Compound & Theory & Remark & Result \\
\hline
W(110) (Im$\bar{3}$m)/cubic HfC(100) interface & r2SCAN+rVV10 & - & work of separation 3.59 J/m²; shortest distance across 2.20 Å; contact potential 0.638 eV \\
orthorhombic Cu$_{2}$MgSiS$_{4}$(110)/cubic KHgF$_{3}$(100) interface & r2SCAN+rVV10 & - & work of separation 1.21 J/m²; shortest distance across 1.85 Å; interface dipole 0.06 eV \\
orthorhombic ZrO$_{2}$(110)/rhombohedral Al$_{2}$O$_{3}$(01$\bar{1}$2) interface & r2SCAN+rVV10 & - & work of separation 2.00 J/m²; shortest distance across 1.81 Å; interface dipole -0.27 eV \\
orthorhombic Bi$_{2}$SiO$_{5}$(110)/tetragonal Ga$_{2}$AsP(112) [zincblende (110)] interface & r2SCAN+rVV10 & - & work of separation 1.22 J/m²; shortest distance across 1.91 Å; interface dipole -1.91 eV \\
hexagonal Al$_{5}$C$_{3}$N(0001)/hexagonal K$_{3}$As(10$\bar{1}$0) interface, fit 2 & r2SCAN+rVV10 & - & work of separation 0.217 J/m²; shortest distance across 3.17 Å; interface dipole 0.485 eV \\
Ni(111) on MoN-terminated MoN(11$\bar{2}$0) & r2SCAN+rVV10 & - & work of separation 3.61 J/m²; work of adhesion (at most twice the metal's surface energy) 3.61 J/m²; contact angle 62.6 degrees; spacing 1.87 Å \\
cubic NaF(100)/rhombohedral KPrO$_{2}$(10$\bar{1}$4) interface & r2SCAN+rVV10 & - & work of separation 0.399 J/m²; shortest distance across 2.48 Å; interface dipole -0.0213 eV \\
cubic Rb$_{2}$S(110)/monoclinic As$_{2}$Se$_{3}$(010) interface & r2SCAN+rVV10 & - & work of separation 0.400 J/m²; shortest distance across 2.31 Å; interface dipole -1.89 eV \\
cubic AlAs(110)/tetragonal AlInP$_{2}$(100) [zincblende (110)] interface, fit 3 & r2SCAN+rVV10 & - & work of separation 1.16 J/m²; shortest distance across 2.34 Å; interface dipole -0.13 eV \\
R-3m AgScO2(01-12) on Pc Ag2ZnSiS4(010) & r2SCAN+rVV10 & - & work of separation 0.86 J/m²; shortest distance across 1.97 Å; interface dipole -1.00 eV \\
trigonal SnS$_{2}$(0001)/monoclinic Zn$_{2}$V$_{2}$O$_{7}$(021) interface & r2SCAN+rVV10 & - & work of separation 0.21 J/m²; shortest distance across 2.79 Å; interface dipole -0.17 eV \\
cubic K$_{2}$O(110)/orthorhombic YF$_{3}$(010) interface & r2SCAN+rVV10 & - & work of separation 1.14 J/m²; shortest distance across 2.10 Å; interface dipole -3.91 eV \\
cubic Rb$_{2}$PbCl$_{6}$(110)/orthorhombic Sb$_{2}$Se$_{3}$(100) interface & r2SCAN+rVV10 & - & work of separation 0.14 J/m²; shortest distance across 3.21 Å; interface dipole 0.92 eV \\
Ag(001) on Li$_{2}$O(111) & r2SCAN+rVV10 & this method failed a lab check: a work of adhesion's change between two substrates & work of separation 0.66 J/m²; work of adhesion (at most twice the metal's surface energy) 0.66 J/m²; contact angle 119 degrees \\
tetragonal Mo$_{2}$N(001)/cubic ZnSe(110) interface & r2SCAN+rVV10 & this method failed a lab check: work of separation & work of separation 1.40 J/m² \\
hexagonal Ti(0001)/cubic ThO$_{2}$(111) interface & r2SCAN+rVV10 & this method failed a lab check: work of separation & work of separation 1.78 J/m² \\
cubic AlAs(110)/tetragonal BaSrTi$_{2}$O$_{6}$(100) [perovskite (110)] interface & r2SCAN+rVV10 & - & work of separation 1.61 J/m²; shortest distance across 1.81 Å; interface dipole 1.87 eV \\
tetragonal TeO$_{2}$(100)/trigonal TiS$_{2}$(0001) interface & r2SCAN+rVV10 & - & work of separation 0.208 J/m²; shortest distance across 3.20 Å; interface dipole -0.263 eV \\
Al(111) on TaB(101) & r2SCAN+rVV10 & - & work of separation 3.26 J/m²; work of adhesion (at most twice the metal's surface energy) 2.06 J/m²; contact angle 0 degrees; spacing 1.68 Å \\
rhombohedral Ga$_{2}$O$_{3}$(0001)/hexagonal WSe$_{2}$(0001) interface & r2SCAN+rVV10 & - & work of separation 0.44 J/m²; shortest distance across 2.86 Å; interface dipole 0.76 eV \\
hexagonal ZnO(0001)A/cubic Si(111) interface, fit 2 & r2SCAN+rVV10 & - & work of separation 2.52 J/m²; shortest distance across 1.62 Å; interface dipole 0.85 eV \\
Co(0001) on BaSO4(100) (baryte structure) & r2SCAN+rVV10 & this method failed a lab check: a work of adhesion's change between two substrates & work of separation 0.56 J/m²; work of adhesion (at most twice the metal's surface energy) 0.56 J/m²; contact angle 141 degrees \\
tetragonal Nb$_{5}$Te$_{4}$(110)/hexagonal Ru(10$\bar{1}$0) interface & r2SCAN+rVV10 & - & work of separation 2.59 J/m²; shortest distance across 2.47 Å; contact potential -0.89 eV \\
Cm ScAl3N4(010) [wurtzite (11-20)] on Fd-3m CoCr2O4(111) & r2SCAN+rVV10 & - & work of separation 2.20 J/m²; shortest distance across 1.81 Å; interface dipole -0.967 eV \\